DFT (PBEsol) predicts that 1T-SiTe2 [P-3m1] has a conventional cell volume (3 atoms) of 81.71 Å³.